First-principles data

formula  symmetry  functional  result
cubic Cs₂AgAlI₆  Fm3̄m  r²SCAN+rVV10  mass density 5.03 g/cm³; E_compound − E_competing phases 70 meV atom⁻¹; cohesive energy Ec 2.78 eV/atom
tetragonal InYAl₂N₄  I4̄  DFT-PBEsol  mass density 4.942 g/cm³; mean nearest-neighbor separation 1.981 angstrom; a-axis lattice constant 4.829 angstrom; c-axis lattice parameter 9.041 angstrom; mean Y-site bond distance (CN = 4) 2.232 angstrom
RbTlBr3  P-1  r²SCAN+rVV10  mass density 5.36 g/cm³; E_compound − E_competing phases 91 meV atom⁻¹; cohesive energy Ec 2.69 eV/atom
rhombohedral Os₇Ir₅  R3̄  DFT (r2SCAN)  mass density 22.49 g/cm³; E_compound − E_competing phases 84 meV atom⁻¹; cohesive energy Ec 7.63 eV/atom; total density of states (TDOS) at EF 0.89 per eV per atom